formula & space group & functional & result \\
\hline
Mg3Ir & P63cm & DFT (r2SCAN) & worst-axis ρ_0λ 17.9 ×10⁻¹⁶ Ω m² \\
ordered RhGe0.75Si0.25 & Pm & DFT (r2SCAN) & worst-axis ρ_0λ 43.1 ×10⁻¹⁶ Ω m² \\
Rh2SnP & P21/c & DFT (r2SCAN) & worst-axis ρ_0λ 146 ×10⁻¹⁶ Ω m² \\
Sc2Ti3Ge4 & P21/c & DFT (r2SCAN) & worst-axis ρ_0λ 26.2 ×10⁻¹⁶ Ω m²; transport spin polarisation 19 % \\